DFT results

formula & space group & functional & unit cell volume (Z = 2) [Å³] \\
\hline
Cd$_3$Pt$_4$Al & I4/mmm & r²SCAN & 261.8 \\